First-principles data

- Al2Te5 (C2/m, monoclinic): HSE06 + spin-orbit coupling S (undoped, τ ∝ 1/DOS, 900 K) -514 uV/K
- Sn2BiO6 (P42/mnm, tetragonal): r²SCAN+rVV10 net magnetization 0.0 μ_B/atom
- SrYAgSe3 (Cmcm): DFT-r2SCAN density 5.60 g/cc, E_hull (compound itself excluded from the hull) 13 meV atom⁻¹, cohesive energy per atom 4.47 eV/atom
- Sc3SeS3 (I4132, cubic): DFT-r2SCAN free-carrier plasma frequency 2.54 eV, rms Fermi velocity ⟨v_F²⟩^(1/2) 3.71 ×10⁵ m/s, interconnect figure of merit ρλ 30.1 ×10⁻¹⁶ Ω m²